Calculations on Pm-3m YMg(100) on P63mc ZnO(11-20) with r2SCAN+rVV10 (remark: this method failed a lab check: work of separation) yield a separation work of 3.41 J/m2. With PBEsol+DMFT, we obtain for La2FeZnO6 (R-3) (at 5 GPa) a computed band gap of 0.56 eV. With r2SCAN+rVV10, we obtain for C10H10FeN4O10 (P-1) an electron band mass of 8.00 m0. With DFT-r2SCAN, we obtain for the Ba-Ga compound Ba3Ga5 (Cmcm) a formation energy per atom of -0.52 eV/atom.